r2SCAN meta-GGA run on NiPt3Ag2 in P-3m1, trigonal finished: imaginary part of the interband dielectric function at 3 eV = 11, imaginary part of the interband dielectric function at 5 eV = 5.0
HSE06 hybrid DFT run on Na2Gd2Ti3O10 in I4/mmm finished: ε_inf = 4.28, optical index n = 2.07, optical anisotropy Δn = 0.113, below-gap reflectance = 0.121, electronic polarizability = 25.5 Å³ per formula unit
r2SCAN+U run on AgCuFeF6 in C2/c, monoclinic, at 300 kelvin finished: 50% thermal conductivity accumulation frequency = 43 cm⁻¹, 90% thermal conductivity accumulation frequency = 185 cm⁻¹
r2SCAN+U run on CuBe4CoO6 in R3m, rhombohedral finished: 4-phonon to total scattering rate ratio τ_4ph⁻¹/τ_tot⁻¹ for heat-carrying modes (phonon BTE, r2SCAN+U, 300 K) = 5.2 %